Ta2BC in Cmcm, orthorhombic
functional: DFT (r2SCAN)
distance to the convex hull: 46 meV/atom
cohesive energy of the solid: 8.17 eV atom⁻¹
N(E_F): 0.32 per eV per atom
Sommerfeld parameter γ from the bare DOS at E_F: 3.08 mJ/(mol K²)
ρ: 14.11 g/cm3
DFT+SOC formation energy: -0.742 eV atom⁻¹

Cs3Be2Cl8 in R-3m
functional: r2SCAN+rVV10
distance to the convex hull: 77 meV/atom
cohesive energy of the solid: 3.49 eV atom⁻¹
N(E_F): 1.02 per eV per atom
Sommerfeld parameter γ from the bare DOS at E_F: 31.2 mJ/(mol K²)
ρ: 3.06 g/cm3